{"formula": "BaFeO3", "sg": "Pm-3m", "xc": "DFT (PBEsol)", "net moment per formula unit [μB]": 3.60}
{"formula": "RbGaTe2", "sg": "I4/mcm", "xc": "r2SCAN+rVV10", "total magnetic moment [μB/formula unit]": 0.00}
{"formula": "Hf2IrGe", "sg": "Amm2", "xc": "DFT (PBE)", "total magnetic moment [μB/formula unit]": 0.00}
{"formula": "Rb2CoPtF6", "sg": "Fm-3m", "xc": "r2SCAN+U", "total magnetic moment [μB per formula unit]": 1.0}
{"formula": "Pm4HgSe3", "sg": "I4/mmm", "xc": "r2SCAN+rVV10", "remark": "4f moments left out", "magnetic moment [μB/formula unit]": 0.00}
{"formula": "Ti6IrGa", "sg": "Pm-3", "xc": "DFT (LDA)", "total magnetic moment [μB/formula unit]": 0.00}
{"formula": "TiMnFeCo", "sg": "F-43m", "xc": "vdW-DF-C09", "net magnetic moment [μB per formula unit]": 4.16}
{"formula": "gamma-Cu9Al4", "xc": "DFT (r2SCAN)", "magnetic moment [μB per formula unit]": 0.00}
{"formula": "HfMo3S5Te3", "sg": "P3m1", "xc": "rVV10", "net magnetic moment [μB/formula unit]": 0.36}
{"formula": "Ga8O5(BO4)(BO3)3", "sg": "Cm", "xc": "r2SCANh", "magnetic moment [μB per formula unit]": 0.00}
{"formula": "In2BAs3O12", "sg": "P6_3/m", "xc": "r2SCANh", "magnetic moment [μB per formula unit]": 0.00}
{"formula": "PtFe3", "sg": "R-3m", "xc": "DFT (r2SCAN)", "net moment [μB/formula unit]": 8.99}
{"formula": "CsVO2(OH)2", "sg": "Fdd2", "xc": "DFT (r2SCAN)", "total magnetic moment [μB/formula unit]": 0.00}
{"formula": "MgNiSi2", "sg": "P2_1/m", "xc": "DFT (r2SCAN)", "net magnetic moment [μB/formula unit]": 0.00}
{"formula": "Tb4ReGa12", "sg": "Im-3m", "xc": "DFT (r2SCAN)", "remark": "4f moments left out", "total magnetic moment per formula unit [μB]": 0.00}
{"formula": "LiLaMn5Ge4", "sg": "Cmmm", "xc": "DFT (r2SCAN)", "remark": "the magnetic order is undecided", "magnetic moment per formula unit [μB]": 0.00}